Simulation summary

When tetragonal NiPt6Rh (space group P4/mmm, No. 123) is calculated with r2SCAN, the energy above hull is 9 meV/atom, the cohesive energy is 5.58 eV/atom, the states at Fermi level is 1.09 per eV per atom, the unenhanced Sommerfeld coefficient is 20.56 mJ/(mol K²), the density is 18.87 g/cm³ and the formation energy with spin-orbit coupling is -0.050 eV/atom.

When TaRuGe (space group Ima2) is calculated with r2SCAN, the energy above hull is 37 meV/atom, the cohesive energy is 6.45 eV/atom, the states at Fermi level is 0.51 per eV per atom, the unenhanced Sommerfeld coefficient is 3.57 mJ/(mol K²), the density is 12.88 g/cm³ and the formation energy with spin-orbit coupling is -0.409 eV/atom.

When trigonal Ca2Se3Sr (space group P-3m1, No. 164) is calculated with PET-OMAD-S (machine-learned potential), the entropy at 298.15 K is 224.16 J/(mol K).

When Sc4O (space group Cmce) is calculated with r2SCAN, the energy above hull is 20 meV/atom, the cohesive energy is 5.06 eV/atom, the states at Fermi level is 0.79 per eV per atom, the unenhanced Sommerfeld coefficient is 9.35 mJ/(mol K²) and the density is 3.36 g/cm³.

When trigonal Gd2Mg2O5 (space group P-3m1, No. 164) is calculated with PET-OMat, harmonic, at constant volume, on a structure that the potential relaxed and DFT didn't, the harmonic heat capacity at 298 K by a learned potential is 181.8 J/(mol K).

We ran PBEsol+DMFT on monoclinic HfMoSe8Sn2 (space group C2/m, No. 12) (-1.5% (010) biaxial strain) and found that its electronic heat capacity coefficient γ is 37.21 mJ/(mol K²).

When tetragonal FeO4Os (space group I41md, No. 109) is calculated with r2SCAN+U, the isochoric heat capacity (50 K) is 12.0 J/(mol K), the isochoric heat capacity (100 K) is 39.6 J/(mol K), the isochoric heat capacity (200 K) is 85.8 J/(mol K), the isochoric heat capacity (298 K) is 111.0 J/(mol K), the isochoric heat capacity (600 K) is 137.4 J/(mol K) and the isochoric heat capacity (1000 K) is 145.2 J/(mol K).

When orthorhombic Ag3BaZn2 (space group Cmcm, No. 63) is calculated with r2SCAN, the energy above hull is 0.0 meV/atom, the cohesive energy is 2.49 eV/atom, the states at Fermi level is 0.42 per eV per atom, the unenhanced Sommerfeld coefficient is 6.00 mJ/(mol K²) and the density is 7.48 g/cm³.

When Nb2Co12P7 (space group P-6) is calculated with r2SCAN, the energy above hull is 0.0 meV/atom, the cohesive energy is 5.04 eV/atom, the states at Fermi level is 0.37 per eV per atom, the unenhanced Sommerfeld coefficient is 18.5 mJ/(mol K²) and the density is 7.85 g/cm³.

We ran r2SCAN+rVV10, harmonic, at constant volume on CsLiLa2S4 (space group Cmcm) (element: Li) and found that its harmonic heat capacity at 298 K by r2SCAN is 184.0 J/(mol K).

When Na3Pd3Cd2 (space group P-62m) is calculated with r2SCAN, the energy above hull is 19 meV/atom, the cohesive energy is 2.47 eV/atom, the states at Fermi level is 0.25 per eV per atom, the unenhanced Sommerfeld coefficient is 4.64 mJ/(mol K²) and the density is 6.53 g/cm³.

We ran r2SCAN, harmonic, at constant volume on hexagonal osmium monoboride (OsB) and found that its harmonic heat capacity at 298 K by r2SCAN is 36.4 J/(mol K).

We ran r2SCAN+rVV10 on Ba2Cd2As3 (space group C2/m) and found that its vibrational entropy (50 K) is 49.0 J/(mol K), its vibrational entropy (100 K) is 128.8 J/(mol K), its vibrational entropy (200 K) is 235.2 J/(mol K), its vibrational entropy (298 K) is 302.4 J/(mol K), its vibrational entropy (600 K) is 422.1 J/(mol K) and its vibrational entropy (1000 K) is 511.0 J/(mol K).

When monoclinic Mo2S2Sb (space group P21/m, No. 11) is calculated with r2SCAN, harmonic, at constant volume, the harmonic heat capacity at 298 K by r2SCAN is 110.0 J/(mol K).

When tetragonal Co2GaZn (space group I4/mmm, No. 139) is calculated with r2SCAN, the energy above hull is 49 meV/atom, the cohesive energy is 3.51 eV/atom, the states at Fermi level is 0.54 per eV per atom, the unenhanced Sommerfeld coefficient is 5.12 mJ/(mol K²) and the density is 8.94 g/cm³.

When a (1 1 0)-oriented surface of cubic MoNb2Ti (space group Fm-3m, No. 225) (thickness t = 4.5 Å) is calculated with PBEsol+DMFT, the electronic heat capacity coefficient γ is 15.340 mJ/(mol K²).

When tetragonal CoPbSc2 (space group P4/mmm, No. 123) is calculated with PBEsol+DMFT, the electronic heat capacity coefficient γ is 9.160 mJ/(mol K²).

When Cs2Cu3CrF12 (space group R-3m) is calculated with r2SCAN+U, the energy above hull is 0.0 meV/atom, the states at Fermi level is 0.45 per eV per atom, the unenhanced Sommerfeld coefficient is 19.1 mJ/(mol K²) and the density is 4.52 g/cm³.

We ran r2SCAN on orthorhombic AgLaSi3Sr (space group Fmmm, No. 69) and found that its energy above hull is 1 meV/atom, its cohesive energy is 4.40 eV/atom, its states at Fermi level is 0.46 per eV per atom, its unenhanced Sommerfeld coefficient is 6.54 mJ/(mol K²) and its density is 5.01 g/cm³.

We ran r2SCAN on hexagonal Ag6Ba2Ca (space group P6/mmm, No. 191) and found that its energy above hull is 41 meV/atom, its cohesive energy is 2.84 eV/atom, its states at Fermi level is 0.34 per eV per atom, its unenhanced Sommerfeld coefficient is 7.20 mJ/(mol K²) and its density is 6.40 g/cm³.

We ran r2SCAN on scheelite strontium tungstate (SrWO4) (space group I41/a, No. 88) and found that its isochoric heat capacity (50 K) is 27.6 J/(mol K), its isochoric heat capacity (100 K) is 60.6 J/(mol K), its isochoric heat capacity (200 K) is 96.0 J/(mol K), its isochoric heat capacity (298 K) is 114.0 J/(mol K), its isochoric heat capacity (600 K) is 136.8 J/(mol K) and its isochoric heat capacity (1000 K) is 144.6 J/(mol K). As measured, it has a heat capacity of 31.413 cal/(mol K) (298 K).

We ran r2SCAN on tetragonal ordered Ti2Ga2.5Al0.5 (space group P4/m, No. 83) and found that its energy above hull is 0.0 meV/atom, its cohesive energy is 4.16 eV/atom, its states at Fermi level is 0.52 per eV per atom, its unenhanced Sommerfeld coefficient is 6.10 mJ/(mol K²) and its density is 6.04 g/cm³.

We ran PBEsol+DMFT on orthorhombic CN3NbZr3 (space group Amm2, No. 38) and found that its electronic heat capacity coefficient γ is 6.176 mJ/(mol K²).

When orthorhombic B6Fe2Sc (space group Immm, No. 71) is calculated with r2SCAN, the energy above hull is 73 meV/atom, the cohesive energy is 6.02 eV/atom, the states at Fermi level is 0.27 per eV per atom, the unenhanced Sommerfeld coefficient is 5.67 mJ/(mol K²) and the density is 4.83 g/cm³.

We ran r2SCAN on BaMgPd2 (space group R-3m) and found that its energy above hull is 72 meV/atom, its cohesive energy is 3.57 eV/atom, its states at Fermi level is 0.38 per eV per atom, its unenhanced Sommerfeld coefficient is 3.64 mJ/(mol K²) and its density is 6.18 g/cm³.

When tetragonal MgRh2W (space group P4/mmm, No. 123) (+1.5% (100) biaxial strain) is calculated with PBEsol+DMFT, the electronic heat capacity coefficient γ is 6.060 mJ/(mol K²).

We ran r2SCAN on hexagonal As2TiZr6 (space group P-62m, No. 189) and found that its energy above hull is 99 meV/atom, its cohesive energy is 5.59 eV/atom, its states at Fermi level is 0.52 per eV per atom, its unenhanced Sommerfeld coefficient is 10.98 mJ/(mol K²) and its density is 6.71 g/cm³.

We ran r2SCAN on monoclinic CrNiRu3 (space group P21/m, No. 11) and found that its energy above hull is 72 meV/atom, its cohesive energy is 5.33 eV/atom, its states at Fermi level is 0.68 per eV per atom, its unenhanced Sommerfeld coefficient is 8.00 mJ/(mol K²) and its density is 10.75 g/cm³.

When trigonal BiSbTe2 (space group P3m1, No. 156) is calculated with r2SCAN+rVV10, the energy above hull is 51 meV/atom, the cohesive energy is 2.73 eV/atom, the states at Fermi level is 0.006 per eV per atom, the unenhanced Sommerfeld coefficient is 0.060 mJ/(mol K²), the density is 7.08 g/cm³ and the formation energy with spin-orbit coupling is -0.106 eV/atom.

We ran PET-MAD, harmonic, on a structure that the potential relaxed and DFT didn't on monoclinic AgBaMoP3 (space group Pm, No. 6) and found that its ratio of the lowest phonon gap's upper edge to its lower (1 if there is no gap) by a learned potential is 1.04, its zero-point energy by a learned potential is 37.6 meV per atom and its vibrational entropy at 298 K by a learned potential is 194.4 J/(mol K).

We ran r2SCAN on monoclinic AuSc2Sn (space group P21/m, No. 11) and found that its energy above hull is 51 meV/atom, its cohesive energy is 4.45 eV/atom, its states at Fermi level is 0.77 per eV per atom, its unenhanced Sommerfeld coefficient is 7.28 mJ/(mol K²), its density is 7.64 g/cm³ and its formation energy with spin-orbit coupling is -0.785 eV/atom.

We ran PBEsol+DMFT on orthorhombic PtRhV2 (space group Cmmm, No. 65) and found that its electronic heat capacity coefficient γ is 12.008 mJ/(mol K²).